Computed values

SiSn in P63mc / LAK / cell volume: 113.5 Å³ / number of formula units Z: 2
Zn3S2Se in R3m / r²SCAN / unit cell volume (hexagonal axes, 18 atoms): 370.9 Å³